| Crystal | Space group | Method | Result |
|---|---|---|---|
| Nb8Mo6FeNi | Fmmm | MACE-MPA-0 (machine-learned potential) | unit cell volume 1051 Å³; number of formula units Z 4 |
| O4SnTe | Cmmm | PET-OMAD-S (machine-learned potential) | unit cell volume 162.2 Å³; number of formula units Z 2 |
| BrCsGeI2 | Pmmm | PBEsol | unit cell volume (Z = 1) 187.3 Å³; volume per atom 37.46 Å³ |
| AuI2Br | P-1 | r2SCAN+rVV10 | unit cell volume 277.9 Å³; number of formula units Z 2 |
| Na4BaAs2 | R-3m | SevenNet-0 (machine-learned potential) | unit cell volume (hexagonal axes, 21 atoms) 588.7 Å³; volume per atom 28.03 Å³ |
| C4Pb3Si5 | P3m1 | PBEsol | unit cell volume 203.3 Å³; number of formula units Z 1 |
| Nb2TaW3 | P1 | r²SCAN | unit cell volume (12 atoms) 202.1 Å³; volume per atom 16.84 Å³ |
| Au4In5Pd2Sn3 | P1 | PBEsol | unit cell volume (Z = 1) 307.1 Å³ |